V2TaN (C2/m, #12) | r2SCAN | elastic constant (C44) 93.0 GPa | elastic constant (C55) 110 GPa | elastic constant (C66) 112 GPa | elastic constant (C15) 24.5 GPa | elastic constant (C25) -26.3 GPa | elastic constant (C35) 8.4 GPa
gallium vanadate (C2/m, #12) | r2SCAN | static dielectric constant 37
RhCoCsS3 (P2_1/m, #11) | HSE06 | calculated least direct gap 2.13 eV
Zr5Mn4Au (P4/mmm) | r2SCAN with spin–orbit coupling | orbital moments (spins along c, Au) 0.005 μB | orbital moments (spins along a, Au) 0.011 μB
Tl4LiF5 (I4/m, #87) | HSE06 | calculated least direct gap 3.26 eV | calculated band gap with spin-orbit coupling 3.14 eV | calculated least direct gap with spin-orbit coupling 3.14 eV
Li2SrSnTe4 (I-42m) | MACE-MPA-0 (machine-learned potential) | formation energy -0.9 eV/atom
Zn3NiMn2 (P4/mmm, #123) | LAK | density of states within about 0.2 eV of the Fermi level 0.581 states/eV per atom | spin polarisation near the Fermi level -35.82 % | largest spin moment on one atom 3.681 μB
Ag3PSe4 (Pmn2_1, #31) | r2SCAN | mean linear thermal expansion at 300 K 23.0 ppm/K | mean Gruneisen parameter at 300 K 1.74 | thermal pressure at 300 K 2.8 MPa/K | zero point swelling 0.45 % of volume | volume at 300 K 24.92 Å³/atom | density at 300 K 5.59 g/cm³
In3KAs2Se2 (P-4m2, #115) | PBE0 | calculated smallest direct gap 1.760 eV
3C-SiC/amorphous Hf0.8Al0.2O1.9 interface | r2SCAN with hybrid band edges (remark: a learned potential made the glass; this method failed its lab check) | electron barrier 2.66 eV | hole barrier 1.508 eV
SiC2N4(111)/hexagonal MoTe2(0001) | r2SCAN+rVV10 | shortest distance across 2.67 Å
Ta2Sm4Na2K2O13 (C2/c, #15) | r2SCAN | mean Bader basin volume (K) 19.3 Å³ | mean Bader basin volume (Na) 8.1 Å³ | mean Bader basin volume (Sm) 15.6 Å³ | mean Bader basin volume (Ta) 10.4 Å³ | mean Bader basin volume (O) 15.9 Å³
PdSrGeO5 (C2/c, #15) | r2SCAN | energy above hull 32 meV/atom | cohesive energy 4.71 eV/atom | density 5.63 g/cm³
FeBe4Ge (F-43m, #216) | LAK | calculated band gap 0.0 eV
Sc2GeTe4 (C2/m) | HSE06 with spin–orbit coupling | undoped Seebeck coefficient (best conducting, 300 K) -167 μV/K | undoped Seebeck coefficient (best conducting, 600 K) 66 μV/K | undoped Seebeck coefficient (best conducting, 900 K) 74 μV/K | undoped Seebeck coefficient (second, 600 K) -178 μV/K | undoped Seebeck coefficient (second, 900 K) -82 μV/K
niobium diarsenide (C2/m, #12), (100) biaxial strain, ε = +3% | rev-vdW-DF2 | energy relative to the unstrained cell 23.07 meV/atom | mean in-plane stress, positive in tension 6.359 GPa